Calculated properties

| formula | space group | functional | result |
|---|---|---|---|
| Zr4O5N2 | P1 | r2SCAN | density-of-states mass of conduction electrons 0.97 m_0; N_C (300 K) 2.4e+19 cm⁻³; ΔE to next CB 0.16 eV; hole effective mass m_p* 1.2 m_0; hole density-of-states effective mass 1.4 m_0; effective DOS N_v (T = 300 K) 4e+19 cm⁻³ |
| Ti2ON2 | P1, #1 | r2SCAN | density-of-states mass of conduction electrons 0.97 m_0; N_C (300 K) 2.4e+19 cm⁻³; ΔE to next CB 0.64 eV; hole effective mass m_p* 2.1 m_0; hole density-of-states effective mass 3.5 m_0; effective DOS N_v (T = 300 K) 1.7e+20 cm⁻³ |
| Na8Sb2Po | Immm, #71 | r2SCAN+rVV10 | density-of-states mass of conduction electrons 0.12 m_0; N_C (300 K) 9.8e+17 cm⁻³; ΔE to next CB 1.51 eV; hole effective mass m_p* 0.69 m_0; hole density-of-states effective mass 1.4 m_0; effective DOS N_v (T = 300 K) 4e+19 cm⁻³ |
| ZnAgNa2F8 | P-1, #2 | r2SCAN | density-of-states mass of conduction electrons 22 m_0; N_C (300 K) 2.7e+21 cm⁻³; ΔE to next CB (same spin) 0.87 eV; hole effective mass m_p* 6.6 m_0; hole density-of-states effective mass 11 m_0; effective DOS N_v (T = 300 K) 9.7e+20 cm⁻³ |
| BaZn2P2O8 | R-3, #148 | r2SCAN | density-of-states mass of conduction electrons 0.48 m_0; N_C (300 K) 8.3e+18 cm⁻³; ΔE to next CB 2.70 eV; hole effective mass m_p* 3.0 m_0; hole density-of-states effective mass 8.4 m_0; effective DOS N_v (T = 300 K) 6.1e+20 cm⁻³ |
| CoCsHP3O10 | C2, #5 | r2SCAN+U | density-of-states mass of conduction electrons 17 m_0; N_C (300 K) 1.7e+21 cm⁻³; ΔE to next CB (same spin) 0.17 eV; hole effective mass m_p* 3.9 m_0; hole density-of-states effective mass 6.4 m_0; effective DOS N_v (T = 300 K) 4e+20 cm⁻³ |
| Li2SrRu2O7 | I4/mmm | r2SCAN | density-of-states mass of conduction electrons 1.2 m_0; N_C (300 K) 3.4e+19 cm⁻³; ΔE to next CB (same spin) 0.00 eV; hole effective mass m_p* 1.8 m_0; hole density-of-states effective mass 5.6 m_0; effective DOS N_v (T = 300 K) 3.3e+20 cm⁻³ |
| WVCa2O6 | C2/m, #12 | r2SCAN+U | density-of-states mass of conduction electrons 2.1 m_0; N_C (300 K) 7.7e+19 cm⁻³; ΔE to next CB (same spin) 0.07 eV; hole effective mass m_p* 3.8 m_0; hole density-of-states effective mass 8.1 m_0; effective DOS N_v (T = 300 K) 5.8e+20 cm⁻³ |